[HISS] Sn2GePb5 in R3m: unit cell volume (hexagonal axes, 24 atoms) = 878.3 Å³
[GFN1-xTB (tight binding)] rock-salt PbSe in Fm-3m: unit cell volume (Z = 4) = 207.8 Å³, volume per atom = 25.98 Å³